Simulation summary

At the r2SCAN+rVV10 level, the 119Sn Mössbauer spectrum of K2Li2SnTe4 [Fmm2] shows an isomeric shift of Sn referred to CaSnO3 or SnO2 of 1.78 mm/s, a ΔEQ(Sn) of 0.15 mm/s, a tin electric field gradient (Vzz) of -1.85 ×10²¹ V/m² and a Sn quadrupolar asymmetry parameter ηQ of 0.05.

At the r²SCAN level, amorphous Si37In12Te51 (remark: a learned potential made the glass) shows a static dielectric constant of 15.074.

At the r2SCAN and r2SCAN+rVV10 level, ordered BaSe0.75S0.25 [Pmmm] shows a static dielectric constant ε0 of 12.

At the r2SCAN+rVV10 level, tetragonal PbTiO3 (100)/cubic CdS (110) shows a W_sep of 0.751 J/m2, a minimum distance across the interface d_min of 2.33 angstrom and an interface dipole potential of -1.23 eV.